[PBEsol+DMFT] Co5Ge3(10-11) surface (P6_3/mcm, #193), 3.7 Å film: Sommerfeld coefficient γ = 124.72 mJ/(mol K²)
[PBEsol+DMFT] Ti2AlC MAX phase (P6_3/mmc, #194), -2% uniaxial strain along [0001]: Sommerfeld coefficient γ = 3.372 mJ/(mol K²); vs measured: unstrained Ti2AlC (MAX phase, P63/mmc): Sommerfeld coefficient 4.6 mJ/(mol K²) (low-temperature heat capacity)
[PBEsol+DMFT] ordered Hf0.5Ti0.5TaO4 (P2/m, #10), at 7.5 GPa: Sommerfeld coefficient γ = 23.664 mJ/(mol K²)
[PBEsol+DMFT] CoNi2Zn (R-3m, #166): Sommerfeld coefficient γ = 49.96 mJ/(mol K²)
[PBEsol+DMFT] SrTaNiAs2 (I-4m2, #119): Sommerfeld coefficient γ = 10.875 mJ/(mol K²)
[PBEsol+DMFT] L12 Ni3Ge (Pm-3m): Sommerfeld coefficient γ = 7.860 mJ/(mol K²)
[PBEsol+DMFT] ZrTiTe4 (P2/m): Sommerfeld coefficient γ = 5.340 mJ/(mol K²)
[PBEsol+DMFT] cubic perovskite CaNbO3 (Pm-3m): Sommerfeld coefficient γ = 3.875 mJ/(mol K²)
[PBEsol+DMFT] Fe3Sn2 (R-3m), at 1.5 GPa: Sommerfeld coefficient γ = 114.20 mJ/(mol K²)
[PBEsol+DMFT] Nb4Mo3Ni (Pmmm, #47): Sommerfeld coefficient γ = 24.104 mJ/(mol K²)
[PBEsol+DMFT] Mo2Ag2CuAl3 (P4mm): Sommerfeld coefficient γ = 8.488 mJ/(mol K²)
[PBEsol+DMFT] NbAlCo (P63/mmc): Sommerfeld coefficient γ = 3.861 mJ/(mol K²)
[PBEsol+DMFT] NbAu2Zn (Fm-3m, #225): Sommerfeld coefficient γ = 6.548 mJ/(mol K²)
[PBEsol+DMFT] Ti2S (P-3m1, #164): Sommerfeld coefficient γ = 3.675 mJ/(mol K²)
[PBEsol+DMFT] CoCu2 (P-62m): Sommerfeld coefficient γ = 40.86 mJ/(mol K²)
[PBEsol+DMFT] Ni2P (Fm-3m): Sommerfeld coefficient γ = 6.501 mJ/(mol K²)
[PBEsol+DMFT] Rh(0001) surface (R-3m, #166), 4.4 Å film: Sommerfeld coefficient γ = 5.809 mJ/(mol K²)
[PBEsol+DMFT] Ti4SnC2Se (P-6m2, #187), at 20 GPa: Sommerfeld coefficient γ = 7.680 mJ/(mol K²)
[PBEsol+DMFT] Co5Ni7 (C2/m): Sommerfeld coefficient γ = 255.2 mJ/(mol K²)
[PBEsol+DMFT] Ni3Se2 (Cmcm, #63), on the lattice of Ni3S2: Sommerfeld coefficient γ = 9.220 mJ/(mol K²)
[PBEsol+DMFT] Co4Pd4PtNi4 (I4/m, #87): Sommerfeld coefficient γ = 413.3 mJ/(mol K²)
[PBEsol+DMFT] B19 NbPt: Sommerfeld coefficient γ = 3.994 mJ/(mol K²)
[PBEsol+DMFT] ZrCoCu4 (F-43m, #216): Sommerfeld coefficient γ = 19.902 mJ/(mol K²)
[PBEsol+DMFT] W4Mo4CoNi (P1, #1): Sommerfeld coefficient γ = 49.62 mJ/(mol K²)
[PBEsol+DMFT] WTiO4 (P2_12_12, #18): Sommerfeld coefficient γ = 4.920 mJ/(mol K²)
[PBEsol+DMFT] CaRhCoP2 (I-4m2, #119), -0.75% biaxial strain in the (100) plane: Sommerfeld coefficient γ = 9.510 mJ/(mol K²)
[PBEsol+DMFT] La2Ru3Co (R-3m, #166): Sommerfeld coefficient γ = 26.118 mJ/(mol K²)
[PBEsol+DMFT] Fe3CoN4 (P-43m): Sommerfeld coefficient γ = 13.360 mJ/(mol K²)
[PBEsol+DMFT] hcp Ru (P6_3/mmc, #194), +1.5% uniaxial strain along [11-20]: Sommerfeld coefficient γ = 2.233 mJ/(mol K²); vs measured: unstrained Ru (P63/mmc): Sommerfeld coefficient 2.95 mJ/(mol K²)
[PBEsol+DMFT] Ta6PdPt (Pm-3, #200): Sommerfeld coefficient γ = 16.520 mJ/(mol K²)
[PBEsol+DMFT] SrCuRhSb2 (P4/nmm), (100) surface, 4.5 Å film: Sommerfeld coefficient γ = 6.590 mJ/(mol K²)
[PBEsol+DMFT] Cr2CN (Pmma): Sommerfeld coefficient γ = 6.708 mJ/(mol K²)